Simulation summary

- copper zirconium telluride Cu$_2$ZrTe$_3$ (C2/m, #12), F$_\text{Te}$, site 4i at 0.42 0 0.64: r²SCAN+rVV10 with HSE06 band edges E(0/+) - E$_{VBM}$ 0.24 eV, E$_{CBM}$ - E(0/+) 0.06 eV
- BaInGa3 (I4mm): r²SCAN hyperbolic spectral bandwidth Δ(ħω) 0.00 eV, average imaginary part of the interband relative permittivity (800–2500 nm) 30
- Sr2Ga2S5 (Pbca): a photodiode's simulation (drift-diffusion, with HSE06's gap and AMSET on r²SCAN's bands) bandwidth-efficiency product 0.00 GHz, QE (λ = 355 nm) 0.00 %
- mercury manganese tin chloride HgMn$_2$SnCl$_8$ (P2/m, #10): r²SCAN+U+rVV10 VB1–VB2 splitting in the spin channel of the VBM 0.03 eV
- cesium americium telluride CsAmTe$_4$ (P4/nbm, #125): r²SCAN+rVV10 electric field gradient V$_{zz}$ at Cs -6.62 ×10²¹ V/m², EFG asymmetry (Cs) 0.05, magnitude of the Cs quadrupole coupling constant 0.549 MHz, highest ν$_{NQR}$(Cs) 0.118 MHz, electric field gradient V$_{zz}$ at Te 66.3 ×10²¹ V/m², EFG asymmetry (Te) 0.46
- lithium gadolinium bromide LiGdBr (P$\bar{3}$m1, #164): r²SCAN+rVV10 highest magnetic moment on any atom 7.43 μ_B, volume magnetization μ$_{0M}$ 0.00 T, spin polarization ratio at the Fermi energy (absolute value) 0.00 %, FM stabilisation energy against the most favourable competing order -42 meV per magnetic atom
- barium yttrium molybdenum oxide Ba$_3$Y$_2$MoO$_9$ (C2/c, #15): r²SCAN electric field gradient V$_{zz}$ at Y 0.65 ×10²¹ V/m², EFG asymmetry (Y) 0.28, electric field gradient V$_{zz}$ at Mo 1.81 ×10²¹ V/m², EFG asymmetry (Mo) 0.63, magnitude of the Mo quadrupole coupling constant 0.964 MHz, highest ν$_{NQR}$(Mo) 0.271 MHz
- Nb2GaC MAX phase (P63/mmc), Ge substituting for C, 1 in 8: HISS electronic DOS in a window of about ±0.4 eV centered on the Fermi energy 0.347 states/eV per atom
- calcium nickel ruthenium oxide CaNi$_2$RuO$_6$ (R3, #146): r²SCAN+U magnitude of the Ru quadrupole coupling constant 35.6 MHz, highest ν$_{NQR}$(Ru) 9.61 MHz
- Sr$_5$Bi$_2$Te$_2$S$_6$ (P$\bar{3}$m1, #164): r²SCAN + SOC (remark: The undoped crystal's own electrons and holes change the coefficient by 10 μV/K or more up to 10¹⁸ per cm³ at 600 K and up to 10¹⁹ at 900 K, and the second set's often at heavier doping and lower temperature too. Those values, of which some even have their sign reversed, hang on the gap, and on giving electrons and holes the same relaxation time. r2SCAN usually makes a gap too narrow. HSE06 gives these bands a gap of 0.61 eV) intrinsic S at 300 K -462 uV/K, intrinsic S at 600 K -276 uV/K, intrinsic S at 900 K -206 uV/K
- lithium protactinium sulfide LiPa$_5$S$_8$ (C2, #5): r²SCAN electric field gradient V$_{zz}$ at Li 0.10 ×10²¹ V/m², EFG asymmetry (Li) 0.01, magnitude of the Li quadrupole coupling constant 0.100 MHz, highest ν$_{NQR}$(Li) 0.050 MHz
- La2Ti2O7 (P21), electrons: r²SCAN + SOC peak τ-scaled power factor σS²/τ at 300 K 5.1 ×10¹⁰ W/(m K² s), peak τ-scaled power factor σS²/τ at 600 K 13 ×10¹⁰ W/(m K² s), peak τ-scaled power factor σS²/τ at 900 K 15 ×10¹⁰ W/(m K² s)
- SrCaRh$_2$In$_4$ intermetallic (Amm2, #38): r²SCAN elastic constant C$_{44}$ 26.7 GPa, elastic constant C$_{55}$ 32.6 GPa, elastic constant C$_{66}$ 56.3 GPa
- Ge$_{0.08}$P$_{0.07}$Se$_{0.54}$S$_{0.31}$ glass: r²SCAN+rVV10 (remark: a learned potential made the glass) isochoric specific heat capacity from harmonic phonons at 100 K 0.253 J/(g K), isochoric specific heat capacity from harmonic phonons at 150 K 0.310 J/(g K), isochoric specific heat capacity from harmonic phonons at 200 K 0.343 J/(g K), isochoric specific heat capacity from harmonic phonons at 250 K 0.363 J/(g K), isochoric specific heat capacity from harmonic phonons at 300 K 0.376 J/(g K), isochoric specific heat capacity from harmonic phonons at 400 K 0.390 J/(g K)
- Zr$_2$Cu$_2$Al intermetallic (Cmmm, #65): r²SCAN bulk modulus K 120 GPa
- cesium bismuth gallium oxide Cs$_2$Bi$_2$Ga$_2$O$_7$ (P$\bar{3}$m1, #164): r²SCAN average net Bader charge per Cs atom 0.87 e, average net Bader charge per Bi atom 1.72 e, average net Bader charge per Ga atom 1.94 e, average net Bader charge per O atom -1.29 e